We ran r2SCAN+rVV10, without spin-orbit coupling, over all directions on AlGaSe4Sr in P4/nbm and found that its mean electron mass is 0.33 m_e.
We ran r2SCAN+D3(BJ) on As3Cl4Hg6P in P1 and found that its mean electron mass is 0.31 m_e.
When Mg(ClO4)2·4H2O in C2/m is calculated with r2SCAN+rVV10, the mean electron mass is 0.58 m_e.
When K2S3Zr in Cmcm is calculated with r2SCAN+rVV10, the mean electron mass is 0.78 m_e.
When C6PbSi5 in Pmm2 is calculated with WC (remark: doubtful), the mean electron mass is 0.29 m_e.
When Ba4SSe3 in R-3m is calculated with DFT-PBEsol, the mean electron mass is 0.40 m_e.
We ran r2SCAN+D3(BJ) on H2TeNF5 in P21 and found that its mean electron mass is 0.87 m_e.
When ScZn2SbSO5 in P1 is calculated with DFT (LDA), the mean electron mass is 0.29 m_e.
We ran DFT-r2SCAN on O9Ra3Y4 in R32 and found that its mean electron mass is 0.44 m_e.
We ran r2SCAN+U+rVV10 on Br6MoRb2 in Fm-3m and found that its mean electron mass is 1.70 m_e.
We ran r2SCAN+rVV10 on ordered Rb0.5K0.5Se in P-62m and found that its mean electron mass is 0.38 m_e.
We ran DFT-HSE06 on ordered Hg0.25Zn0.75S in P3m1 ((0001) plane strained biaxially by -2%) and found that its mean electron mass is 0.19 m_e.